{"formula": "alpha-NaFeO2-type KBiSe2", "xc": "r2SCAN+rVV10", "net moment [μB/formula unit]": 0.00}
{"formula": "orthorhombic ZrCoAl", "sg": "Amm2, #38", "xc": "GGA-PBE", "M_tot per f.u. [μB]": 0.00}
{"formula": "trigonal Tl2MnF6", "sg": "P-3m1, #164", "xc": "HSE06 hybrid DFT", "remark": "other calculations of this phase find no net moment", "total spin moment [μB/formula unit]": 3.00}
{"formula": "rhombohedral Ca2Fe2Ni15", "sg": "R-3m, #166", "xc": "r2SCAN meta-GGA", "magnetic moment [μB per formula unit]": 14.73}
{"formula": "trigonal Hf6CN2", "sg": "P-31m, #162", "xc": "r2SCAN meta-GGA", "net moment [μB/formula unit]": 0.86}
{"formula": "orthorhombic La4NiC", "sg": "Cmcm, #63", "xc": "r2SCAN meta-GGA", "net magnetic moment [μB/formula unit]": 0.00}
{"formula": "tetragonal BaV7O9", "sg": "P4/mmm, #123", "xc": "r2SCAN+U", "total spin moment [μB per formula unit]": 0.00}
{"formula": "Ba2MgO2Cl2", "sg": "I4/mmm", "xc": "r2SCAN meta-GGA", "total magnetic moment [μB/formula unit]": 0.00}
{"formula": "orthorhombic Ni2GaPO6", "sg": "Cmcm, #63", "xc": "r2SCAN meta-GGA", "M_tot per f.u. [μB]": 0.00}
{"formula": "tetragonal BaLa2C6", "sg": "I4/mmm, #139", "xc": "r2SCAN+rVV10", "total spin moment [μB/formula unit]": 0.00}
{"formula": "trigonal CaMg2Bi2", "sg": "P-3m1, #164", "xc": "r2SCAN meta-GGA", "magnetic moment per formula unit [μB]": 0.00}
{"formula": "orthorhombic TlCeHgTe3", "sg": "Cmcm, #63", "xc": "r2SCAN+rVV10", "total spin moment [μB/formula unit]": 0.00}
{"formula": "tetragonal Pd8Bi", "sg": "I4/mmm, #139", "xc": "r2SCAN meta-GGA", "magnetic moment [μB per formula unit]": 0.00}
{"formula": "ZrNbSi", "sg": "Pnma", "xc": "r2SCAN meta-GGA", "magnetic moment [μB/formula unit]": 0.00}
{"formula": "trigonal Ni2CoCuIn2", "sg": "P3m1, #156", "xc": "r2SCAN meta-GGA", "remark": "another spin order may be lower", "magnetic moment per formula unit [μB]": 1.66}
{"formula": "orthorhombic Ti2VFe3Ge3", "sg": "Pnma, #62", "xc": "r2SCAN meta-GGA", "remark": "the magnetic order is undecided", "net moment [μB/formula unit]": 0.00}